Li4Mn3SnO8 in C2/m, no. 12; r2SCAN+U; electron density-of-states effective mass: 4.6 m0; electron effective density of states (Nc) at 300 K: 2.5e+20 cm^-3; gap to the next-higher conduction band in the same spin channel: 0.27 eV; mh: 4.0 m0; valence band DOS mass: 10 m0; NV (300 K): 8.5e+20 cm^-3
BaMg2InSi in I4mm, no. 107; r2SCAN; interband part of Im ε(ω) at a photon energy of 0.5 eV: 9.8; interband part of Im ε(ω) at a photon energy of 0.75 eV: 7.4; interband part of Im ε(ω) at a photon energy of 1 eV: 16; interband part of Im ε(ω) at a photon energy of 1.25 eV: 20; interband part of Im ε(ω) at a photon energy of 1.5 eV: 21; interband part of Im ε(ω) at a photon energy of 2 eV: 19
SrV4O9 in P4/n, no. 85, (100) surface, outermost layer O, subsurface VO, from the bulk band edges; HSE06; surface IP: 8.16 eV
Cr2VTe4 in C2/m, no. 12; r2SCAN; electric field gradient Vzz at Cr: -0.86 ×10²¹ V/m²; ηQ(Cr): 0.02; modulus of the chromium nuclear quadrupole coupling e²Qq/h: 3.13 MHz; highest ν_NQR(Cr): 1.57 MHz; electric field gradient Vzz at V: 1.35 ×10²¹ V/m²; ηQ(V): 0.01